- 2D heterostructure MoSeTe/PtSe₂: r²SCAN+rVV10 interlayer binding energy 16.22 meV Å⁻², separation between the two sheets 3.681 Å, interlayer dipole step -0.208 eV
- MoTeS on MoSe2: r²SCAN+rVV10 interlayer binding energy 17.6 meV Å⁻², separation between the two sheets 3.42 Å, interlayer dipole step 0.0907 eV
- 2D heterostructure MoTe₂/PtO₂: r²SCAN+rVV10 interlayer binding energy 18.10 meV Å⁻², separation between the two sheets 3.113 Å
- 2D heterostructure Ca(OH)₂/MoO₃: r²SCAN+rVV10 (remark: unreliable, as it has next to no gap) interlayer binding energy 13.7 meV Å⁻², separation between the two sheets 1.85 Å
- 2D heterostructure MoSe₂/HfS₂: r²SCAN+rVV10 interlayer binding energy 15.50 meV Å⁻², separation between the two sheets 3.449 Å, interlayer dipole step -0.05 eV
- HfNCl on In2Se3-tet: r²SCAN+rVV10 interlayer binding energy 11.87 meV Å⁻², separation between the two sheets 3.442 Å, interlayer dipole step -0.071 eV
- PtSSe on PtSe2: r²SCAN+rVV10 interlayer binding energy 14.93 meV Å⁻², separation between the two sheets 3.441 Å, interlayer dipole step -0.017 eV
- 2D heterostructure PtSe₂/BiClTe: r²SCAN+rVV10 interlayer binding energy 12.91 meV Å⁻², separation between the two sheets 3.557 Å, interlayer dipole step 0.087 eV
- 2D heterostructure SiH/WS₂: r²SCAN+rVV10 interlayer binding energy 9.94 meV Å⁻², separation between the two sheets 2.711 Å, interlayer dipole step -0.021 eV
- 2D heterostructure PtS₂/PtSSe: r²SCAN+rVV10 interlayer binding energy 14.92 meV Å⁻², separation between the two sheets 3.39 Å, interlayer dipole step 0.102 eV
- 2D heterostructure GeH/PbBi₂Te₄: r²SCAN+rVV10 interlayer binding energy 8.48 meV Å⁻², separation between the two sheets 2.88 Å, interlayer dipole step -0.0109 eV
- 2D heterostructure MoSTe/Bi₂Te₂S: r²SCAN+rVV10 (remark: unreliable, as it has next to no gap) interlayer binding energy 16.0 meV Å⁻², separation between the two sheets 3.83 Å, interlayer dipole step -0.268 eV
- 2D heterostructure PtTeSe/WTeS: r²SCAN+rVV10 interlayer binding energy 16.29 meV Å⁻², separation between the two sheets 3.347 Å, interlayer dipole step 0.017 eV
- 2D heterostructure antimonene/MoₓW₁₋ₓTe₂ (x = 0.75): r²SCAN+rVV10 interlayer binding energy 13.57 meV Å⁻², separation between the two sheets 3.883 Å, interlayer dipole step 0.028 eV
- PbI2 on PdS2: r²SCAN+rVV10 interlayer binding energy 11.0 meV Å⁻², separation between the two sheets 3.43 Å, interlayer dipole step -0.0554 eV
- 2D heterostructure MoₓW₁₋ₓSe₂ (x = 0.75)/ZrS₂: r²SCAN+rVV10 interlayer binding energy 15.6 meV Å⁻², separation between the two sheets 3.42 Å, interlayer dipole step -0.103 eV
- WSi2N4 on MoSi2N4: r²SCAN+rVV10 interlayer binding energy 22.6 meV Å⁻², separation between the two sheets 3.22 Å, interlayer dipole step -0.00143 eV
- SiH on WSTe: r²SCAN+rVV10 interlayer binding energy 10.15 meV Å⁻², separation between the two sheets 3.002 Å, interlayer dipole step 0.009 eV
- BiBrTe on MoSi2N4: r²SCAN+rVV10 interlayer binding energy 14.64 meV Å⁻², separation between the two sheets 3.555 Å, interlayer dipole step 0.115 eV
- 2D heterostructure WSi₂N₄/WSeTe: r²SCAN+rVV10 interlayer binding energy 19.4 meV Å⁻², separation between the two sheets 3.54 Å, interlayer dipole step -0.146 eV
- 2D heterostructure MoₓW₁₋ₓSe₂ (x = 0.25)/WTeS: r²SCAN+rVV10 interlayer binding energy 17.60 meV Å⁻², separation between the two sheets 3.447 Å, interlayer dipole step -0.046 eV
- 2D heterostructure ZrS₃/Cu₂WS₄: r²SCAN+rVV10 interlayer binding energy 13.2 meV Å⁻², separation between the two sheets 3.30 Å, interlayer dipole step -0.0344 eV
- 2D heterostructure MoₓW₁₋ₓTe₂ (x = 0.5)/ZrNCl: r²SCAN+rVV10 interlayer binding energy 14.1 meV Å⁻², separation between the two sheets 3.59 Å, interlayer dipole step 0.107 eV
- 2D heterostructure GaGeTe/MoₓW₁₋ₓS₂ (x = 0.25): r²SCAN+rVV10 interlayer binding energy 15.2 meV Å⁻², separation between the two sheets 3.63 Å, interlayer dipole step -0.0677 eV
- WTeSe on WSe2: r²SCAN+rVV10 interlayer binding energy 17.54 meV Å⁻², separation between the two sheets 3.54 Å, interlayer dipole step 0.029 eV